Na₂BSO₄F₃ in P1̄ | r2SCAN | root-mean-square displacement of fluorine atoms along a at 298 K: 0.137 Å | r.m.s. amplitude of vibration of fluorine parallel to the b axis at 298 K: 0.146 Å | rms displacement of F along c at 298 K: 0.138 Å